1. Sr6HoSc(BO3)6 in R-3: r2SCAN meta-GGA highest polar longitudinal frequency 1355 cm-1
2. NdOsO4 in Pna2_1, No. 33: r2SCAN meta-GGA bulk over shear modulus 2.36, longitudinal sound speed 5.71 km/s, transverse sound speed 2.97 km/s, mean sound speed 3.33 km/s, Debye temperature 422 K, minimum lattice thermal conductivity 1.2 W/(m K)
3. AtCl3 in Cmc21: r2SCAN+rVV10 energy above hull 24 meV/atom, density 4.28 g/cm³, formation energy with spin-orbit coupling -0.534 eV/atom
4. Ni5Pt6Ga in Cmmm, No. 65: r2SCAN meta-GGA mean Bader charge (Ni) 0.42 e, mean Bader charge (Pt) -0.50 e, mean Bader charge (Ga) 0.90 e
5. Cs6HCl2F3 in C2/m, No. 12: HSE06 hybrid DFT theoretical least direct gap 4.51 eV, theoretical band gap with spin-orbit coupling 4.46 eV
6. TaRu3 in P-6m2, No. 187, for T = 600 K: r2SCAN meta-GGA median speed (heat carriers along the worst direction) 2.4 km/s, median lifetime (heat carriers along the worst direction) 6.2 ps
7. LaFe6Pd2InSb24 in R-3: r2SCAN meta-GGA energy of formation -0.13 eV/atom
8. LaPtSb in P6_3/mmc, No. 194: r2SCAN+rVV10 field gradient Vzz (Sb) -14.8 ×10²¹ V/m², field gradient's asymmetry (Sb) 0.00, quadrupole coupling size (Sb) 194 MHz, highest NQR line (Sb) 58.3 MHz
9. SrFePuN3 in P2_1/m, No. 11: r2SCAN meta-GGA electron density of states mass 9.5 m_e, effective density of conduction states at 300 K 7.4e+20 per cm³, distance to the next conduction band of its spin 0.00 eV, hole mass 10 m_e, hole density of states mass 7.4 m_e, effective density of valence states at 300 K 5e+20 per cm³
10. Ti4Co5Ag in P4/mmm, No. 123, (101) surface plane, 11.7 Å thick film: r2SCAN meta-GGA (remark: doubtful) density of states within about 0.2 eV of the Fermi level 0.471 states/eV per atom, spin polarisation near the Fermi level 35.32 %, largest spin moment on one atom 1.890 μB
11. NaAlSiTe4 in I-4: vdW-DF-C09 energy of formation -0.36 eV/atom
12. Ca4SiN4 in P2_1/c, No. 14: r2SCAN meta-GGA electron Frohlich coupling 1.39, electron polaron binding 88 meV, electron polaron mass 0.70 m_e, hole Frohlich coupling 3.83, hole polaron binding 255 meV, mean longitudinal polar phonon 62 meV